With r²SCAN+rVV10, we obtain for CuK4RbAs2 (#194) a nearest neighbours (Cu–As) of 2.31 Å, a nearest neighbours (K–As) of 3.27 Å and a nearest neighbours (Rb–Cu) of 3.31 Å. Calculations on Rb4NaH5 (R-3m) with r2SCAN meta-GGA yield a nearest neighbours (Na–H) of 2.68 Å and a nearest neighbours (Rb–H) of 2.94 Å. With r2SCAN meta-GGA, we obtain for Mg2SeO3F2 (#62) a nearest neighbours (Se–O) of 1.70 Å and a nearest neighbours (Mg–F) of 2.01 Å. Calculations on Zn2Ni5Nb (#139) with r2SCAN meta-GGA yield a nearest neighbours (Ni–Zn) of 2.50 Å, a nearest neighbours (Nb–Ni) of 2.55 Å and a nearest neighbours (Ni–Ni) of 2.55 Å. Calculations on Zn15Mn2Sc2 (#166) with r2SCAN meta-GGA yield a nearest neighbours (Zn–Zn) of 2.51 Å, a nearest neighbours (Mn–Mn) of 2.53 Å and a nearest neighbours (Sc–Zn) of 3.09 Å. Calculations on Ag2YLaSb4 (#99) with r²SCAN+rVV10 yield a nearest neighbours (Ag–Sb) of 2.86 Å, a nearest neighbours (Sb–Sb) of 3.06 Å, a nearest neighbours (Y–Sb) of 3.19 Å and a nearest neighbours (La–Sb) of 3.24 Å. Calculations on La2PtAl6 (P-3m1) with r2SCAN meta-GGA yield a nearest neighbours (Pt–Al) of 2.55 Å and a nearest neighbours (La–Al) of 3.16 Å. With r²SCAN+rVV10, we obtain for GaPt2Se3 (#164) a nearest neighbours (Pt–Se) of 2.47 Å and a nearest neighbours (Pt–Ga) of 2.65 Å. With r2SCAN meta-GGA, we obtain for Tl3InO6 (R-3) a nearest neighbours (In–O) of 2.16 Å and a nearest neighbours (Tl–O) of 2.22 Å. Calculations on RuFe2Ta3 (#123) with r2SCAN meta-GGA yield a nearest neighbours (Ta–Fe) of 2.63 Å and a nearest neighbours (Ta–Ru) of 2.73 Å. Calculations on ZrY3Sb4 (#13) with r²SCAN+rVV10 yield a nearest neighbours (Zr–Sb) of 2.97 Å and a nearest neighbours (Y–Sb) of 3.04 Å. Calculations on SnPtY (#189) with r2SCAN meta-GGA yield a nearest neighbours (Pt–Sn) of 2.79 Å and a nearest neighbours (Y–Pt) of 3.03 Å. With r²SCAN+rVV10, we obtain for Sc(NH3)2Br3 (P-1) a nearest neighbours (N–H) of 1.02 Å, a nearest neighbours (Sc–N) of 2.24 Å, a nearest neighbours (H–Br) of 2.52 Å and a nearest neighbours (Sc–Br) of 2.53 Å. With r2SCAN meta-GGA, we obtain for Pt12ZrSc3 (#123) a nearest neighbours (Sc–Pt) of 2.80 Å, a nearest neighbours (Pt–Pt) of 2.81 Å and a nearest neighbours (Zr–Pt) of 2.82 Å. Calculations on Al2GaZn5 (#55) with r2SCAN meta-GGA yield a nearest neighbours (Zn–Zn) of 2.73 Å, a nearest neighbours (Zn–Al) of 2.74 Å and a nearest neighbours (Ga–Al) of 2.78 Å. With r2SCAN meta-GGA, we obtain for EuZn2PN4 (I-42m) a nearest neighbours (P–N) of 1.65 Å, a nearest neighbours (Zn–N) of 2.05 Å and a nearest neighbours (Eu–N) of 2.44 Å. With r2SCAN meta-GGA, we obtain for SnRhFeTi (#216) a nearest neighbours (Fe–Sn) of 2.69 Å, a nearest neighbours (Ti–Fe) of 2.69 Å and a nearest neighbours (Ti–Rh) of 2.69 Å. Calculations on AuYSrSe2S (#63) with r2SCAN meta-GGA yield a nearest neighbours (Au–S) of 2.56 Å, a nearest neighbours (Au–Se) of 2.59 Å, a nearest neighbours (Y–S) of 2.84 Å and a nearest neighbours (Sr–S) of 3.02 Å. Calculations on IrNi2Co (#25) with r2SCAN meta-GGA yield a nearest neighbours (Ni–Ni) of 2.49 Å, a nearest neighbours (Co–Ni) of 2.51 Å and a nearest neighbours (Co–Ir) of 2.53 Å. With r²SCAN+rVV10, we obtain for C10H20N4O3 (#2) a nearest neighbours (H–O) of 0.99 Å, a nearest neighbours (H–N) of 1.01 Å, a nearest neighbours (C–H) of 1.09 Å, a nearest neighbours (C–O) of 1.23 Å and a nearest neighbours (C–N) of 1.30 Å. With r2SCAN meta-GGA, we obtain for Al4Rh3Ru (#47) a nearest neighbours (Rh–Al) of 2.55 Å and a nearest neighbours (Ru–Al) of 2.55 Å. With r2SCAN meta-GGA, we obtain for SnInSr2 (#123) a nearest neighbours (Sr–In) of 3.51 Å and a nearest neighbours (Sr–Sn) of 3.51 Å. Calculations on Cr3Mo2C2 (#12) with r2SCAN meta-GGA yield a nearest neighbours (Cr–C) of 2.01 Å and a nearest neighbours (Mo–C) of 2.26 Å. Calculations on CsAuI2Br2 (P21/c) with r²SCAN+rVV10 yield a nearest neighbours (Au–Br) of 2.46 Å, a nearest neighbours (Au–I) of 2.66 Å and a nearest neighbours (Cs–Br) of 3.63 Å.